{"formula": "BaGa2As2 (barium gallium arsenide)", "sg": "P21/c", "xc": "r2SCAN+rVV10", "rms displacement along one axis at 0 K (Ba) [Å]": 0.042, "rms displacement along one axis at 0 K (Ga) [Å]": 0.044, "rms displacement along one axis at 0 K (As) [Å]": 0.043}
{"formula": "trirutile zinc antimonate", "xc": "DFT-r2SCAN", "rms displacement along one axis at 0 K (Zn) [Å]": 0.041, "rms displacement along one axis at 0 K (Sb) [Å]": 0.028, "rms displacement along one axis at 0 K (O) [Å]": 0.053}
{"formula": "Y2Zr2N3", "sg": "C2/m", "xc": "DFT-r2SCAN", "rms displacement along one axis at 0 K (Y) [Å]": 0.034, "rms displacement along one axis at 0 K (Zr) [Å]": 0.033, "rms displacement along one axis at 0 K (N) [Å]": 0.054}
{"formula": "Sr2MgBiSb (strontium magnesium bismuth antimonide)", "sg": "Cmc21", "xc": "r2SCAN+rVV10", "rms displacement along one axis at 0 K (Sr) [Å]": 0.048, "rms displacement along one axis at 0 K (Mg) [Å]": 0.062, "rms displacement along one axis at 0 K (Bi) [Å]": 0.039, "rms displacement along one axis at 0 K (Sb) [Å]": 0.040}
{"formula": "Zr3NiO (zirconium nickel oxide)", "sg": "Cmcm", "xc": "DFT-r2SCAN", "rms displacement along one axis at 0 K (Zr) [Å]": 0.036, "rms displacement along one axis at 0 K (Ni) [Å]": 0.047, "rms displacement along one axis at 0 K (O) [Å]": 0.054}
{"formula": "La4FeOS6", "sg": "Cm", "xc": "DFT-r2SCAN", "rms displacement along one axis at 0 K (La) [Å]": 0.039, "rms displacement along one axis at 0 K (Fe) [Å]": 0.049, "rms displacement along one axis at 0 K (O) [Å]": 0.059, "rms displacement along one axis at 0 K (S) [Å]": 0.055}
{"formula": "Sr2CaS3 (strontium calcium sulfide)", "sg": "Immm", "xc": "r2SCAN+rVV10", "rms displacement along one axis at 0 K (Sr) [Å]": 0.041, "rms displacement along one axis at 0 K (Ca) [Å]": 0.052, "rms displacement along one axis at 0 K (S) [Å]": 0.053}
{"formula": "Ca3SF3", "sg": "R-3", "xc": "DFT-r2SCAN", "rms displacement along one axis at 0 K (Ca) [Å]": 0.050, "rms displacement along one axis at 0 K (S) [Å]": 0.051, "rms displacement along one axis at 0 K (F) [Å]": 0.064}
{"formula": "double perovskite Lu2NiMnO6", "xc": "r2SCAN+U", "rms displacement along one axis at 0 K (Lu) [Å]": 0.030, "rms displacement along one axis at 0 K (Ni) [Å]": 0.037, "rms displacement along one axis at 0 K (Mn) [Å]": 0.033, "rms displacement along one axis at 0 K (O) [Å]": 0.053}
{"formula": "CoFeGe2O6", "sg": "C2/c", "xc": "r2SCAN+U", "rms displacement along one axis at 0 K (Co) [Å]": 0.042, "rms displacement along one axis at 0 K (Fe) [Å]": 0.041, "rms displacement along one axis at 0 K (Ge) [Å]": 0.035, "rms displacement along one axis at 0 K (O) [Å]": 0.055}
{"formula": "PuBr3-type neodymium(III) bromide", "xc": "r2SCAN+rVV10", "rms displacement along one axis at 0 K (Nd) [Å]": 0.038, "rms displacement along one axis at 0 K (Br) [Å]": 0.047}
{"formula": "β-zirconium oxyphosphate", "xc": "DFT-r2SCAN", "rms displacement along one axis at 0 K (Zr) [Å]": 0.032, "rms displacement along one axis at 0 K (P) [Å]": 0.037, "rms displacement along one axis at 0 K (O) [Å]": 0.060}
{"formula": "ZnP2", "sg": "Pna21", "xc": "DFT-r2SCAN", "rms displacement along one axis at 0 K (Zn) [Å]": 0.045, "rms displacement along one axis at 0 K (P) [Å]": 0.047}
{"formula": "BaB2S4", "sg": "P21/c", "xc": "DFT-r2SCAN", "rms displacement along one axis at 0 K (Ba) [Å]": 0.043, "rms displacement along one axis at 0 K (B) [Å]": 0.059, "rms displacement along one axis at 0 K (S) [Å]": 0.051}
{"formula": "CeFeGe3 (cerium iron germanide)", "sg": "I4mm", "xc": "DFT-r2SCAN", "rms displacement along one axis at 0 K (Ce) [Å]": 0.036, "rms displacement along one axis at 0 K (Fe) [Å]": 0.039, "rms displacement along one axis at 0 K (Ge) [Å]": 0.043}
{"formula": "Mg2SiO4 (magnesium orthosilicate)", "sg": "Fddd", "xc": "DFT-r2SCAN", "rms displacement along one axis at 0 K (Mg) [Å]": 0.056, "rms displacement along one axis at 0 K (Si) [Å]": 0.040, "rms displacement along one axis at 0 K (O) [Å]": 0.056}
{"formula": "Na5Tb4Si4O16F", "sg": "I-4", "xc": "DFT-r2SCAN", "rms displacement along one axis at 0 K (Na) [Å]": 0.070, "rms displacement along one axis at 0 K (Tb) [Å]": 0.030, "rms displacement along one axis at 0 K (Si) [Å]": 0.040, "rms displacement along one axis at 0 K (O) [Å]": 0.058, "rms displacement along one axis at 0 K (F) [Å]": 0.063}
{"formula": "GaSbO4", "sg": "Cmmm", "xc": "DFT-r2SCAN", "rms displacement along one axis at 0 K (Ga) [Å]": 0.035, "rms displacement along one axis at 0 K (Sb) [Å]": 0.028, "rms displacement along one axis at 0 K (O) [Å]": 0.052}
{"formula": "Sr3BiN (strontium bismuth nitride)", "sg": "Pm-3m", "xc": "r2SCAN+rVV10", "rms displacement along one axis at 0 K (Sr) [Å]": 0.046, "rms displacement along one axis at 0 K (Bi) [Å]": 0.036, "rms displacement along one axis at 0 K (N) [Å]": 0.062}
{"formula": "Ba2CuTeO6", "sg": "I4/mmm", "xc": "DFT-r2SCAN", "rms displacement along one axis at 0 K (Ba) [Å]": 0.035, "rms displacement along one axis at 0 K (Cu) [Å]": 0.041, "rms displacement along one axis at 0 K (Te) [Å]": 0.028, "rms displacement along one axis at 0 K (O) [Å]": 0.061}
{"formula": "perovskite PrRhO3", "xc": "DFT-r2SCAN", "rms displacement along one axis at 0 K (Pr) [Å]": 0.032, "rms displacement along one axis at 0 K (Rh) [Å]": 0.030, "rms displacement along one axis at 0 K (O) [Å]": 0.055}
{"formula": "Mg5In2", "sg": "Ibam", "xc": "DFT-r2SCAN", "rms displacement along one axis at 0 K (Mg) [Å]": 0.068, "rms displacement along one axis at 0 K (In) [Å]": 0.044}
{"formula": "HgCdS2 (mercury cadmium sulfide)", "sg": "P-4m2", "xc": "r2SCAN+rVV10", "rms displacement along one axis at 0 K (Hg) [Å]": 0.049, "rms displacement along one axis at 0 K (Cd) [Å]": 0.048, "rms displacement along one axis at 0 K (S) [Å]": 0.054}
{"formula": "huntite-type yttrium aluminum borate", "xc": "DFT-r2SCAN", "rms displacement along one axis at 0 K (Y) [Å]": 0.037, "rms displacement along one axis at 0 K (Al) [Å]": 0.042, "rms displacement along one axis at 0 K (B) [Å]": 0.049, "rms displacement along one axis at 0 K (O) [Å]": 0.052}
{"formula": "IrAsTe", "sg": "P213", "xc": "DFT-r2SCAN", "rms displacement along one axis at 0 K (Ir) [Å]": 0.026, "rms displacement along one axis at 0 K (As) [Å]": 0.034, "rms displacement along one axis at 0 K (Te) [Å]": 0.030}
{"formula": "MnAlCrO4", "sg": "Imma", "xc": "r2SCAN+U", "rms displacement along one axis at 0 K (Mn) [Å]": 0.041, "rms displacement along one axis at 0 K (Al) [Å]": 0.043, "rms displacement along one axis at 0 K (Cr) [Å]": 0.036, "rms displacement along one axis at 0 K (O) [Å]": 0.050}
{"formula": "SrAl2P2", "sg": "P63/mmc", "xc": "DFT-r2SCAN", "rms displacement along one axis at 0 K (Sr) [Å]": 0.042, "rms displacement along one axis at 0 K (Al) [Å]": 0.053, "rms displacement along one axis at 0 K (P) [Å]": 0.050}
{"formula": "La3CuO6 (lanthanum copper oxide)", "sg": "P2/m", "xc": "DFT-r2SCAN", "rms displacement along one axis at 0 K (La) [Å]": 0.033, "rms displacement along one axis at 0 K (Cu) [Å]": 0.037, "rms displacement along one axis at 0 K (O) [Å]": 0.059}
{"formula": "SrPtIrO6 (strontium platinum iridium oxide)", "sg": "P312", "xc": "DFT-r2SCAN", "rms displacement along one axis at 0 K (Sr) [Å]": 0.041, "rms displacement along one axis at 0 K (Pt) [Å]": 0.028, "rms displacement along one axis at 0 K (Ir) [Å]": 0.028, "rms displacement along one axis at 0 K (O) [Å]": 0.056}
{"formula": "PtN2Se2", "sg": "C2/m", "xc": "r2SCAN+rVV10", "rms displacement along one axis at 0 K (Pt) [Å]": 0.028, "rms displacement along one axis at 0 K (N) [Å]": 0.121, "rms displacement along one axis at 0 K (Se) [Å]": 0.038}
{"formula": "CuZnPdO4 (copper zinc palladium oxide)", "sg": "Imma", "xc": "DFT-r2SCAN", "rms displacement along one axis at 0 K (Cu) [Å]": 0.040, "rms displacement along one axis at 0 K (Zn) [Å]": 0.041, "rms displacement along one axis at 0 K (Pd) [Å]": 0.029, "rms displacement along one axis at 0 K (O) [Å]": 0.052}
{"formula": "C7H7CoNO6", "sg": "C2/c", "xc": "r2SCAN+rVV10", "rms displacement along one axis at 0 K (N) [Å]": 0.059, "rms displacement along one axis at 0 K (H) [Å]": 0.134, "rms displacement along one axis at 0 K (Co) [Å]": 0.046, "rms displacement along one axis at 0 K (C) [Å]": 0.060, "rms displacement along one axis at 0 K (O) [Å]": 0.071}